Ca2CdSb2 [Pm, monoclinic]; r2SCAN+rVV10; density: 4.96 g/cm³; energy above competing phases: 16 meV/atom; cohesive energy: 3.21 eV/atom
CaScAsF2 [P3m1, trigonal]; r2SCAN; density: 3.88 g/cm³; energy above competing phases: 212 meV/atom; cohesive energy: 5.12 eV/atom
Zn2VO(PO4)2 [I4cm, tetragonal]; r2SCAN+U; density: 3.58 g/cm³; energy above competing phases: 5 meV/atom
Th3Ni4Ge4 [Immm, orthorhombic]; r2SCAN; density: 9.94 g/cm³; energy above competing phases: -9 meV/atom; cohesive energy: 5.50 eV/atom; states at Fermi level: 0.63 per eV per atom